compound, symmetry, functional, result
K3Cd2Bi3, #63, r²SCAN+rVV10, conventional cell volume 1093 Å³; number of atoms in the cell 32
CrAsO4, Pnma, r²SCAN+U, volume of the conventional unit cell 269.8 Å³; number of formula units Z 4; volume per atom 11.24 Å³
CdHg3S3Te, Pmn21, r2SCAN, unit cell volume 448.5 Å³; number of formula units Z 2
BaZr2TeS3, #139, r²SCAN+rVV10, unit-cell volume 716.8 Å³; number of atoms in the cell 28
Y2BiSbO6, #146, PET-OMAD-S+D3(BJ) (machine-learned potential), unit cell volume (hexagonal axes) 442.1 Å³; number of formula units Z 3
CdZn4S5, R3m, PBEsol, "unit cell volume (hexagonal axes, 30 atoms) 606.9 Å³; volume per atom 20.23 Å³"
ZnCrF5, #15, r²SCAN+U, cell volume (Z = 4) 339.6 Å³
SnGeS2, #166, SevenNet-l3i5 (machine-learned potential), "unit cell volume (hexagonal axes, 12 atoms) 271.9 Å³; volume per atom 22.66 Å³"